Simulation summary

1. monoclinic VW₂S₄ (C2/m, #12): r2SCAN mean interatomic distance between tungsten and its 6 nearest neighbouring atoms 2.480 Å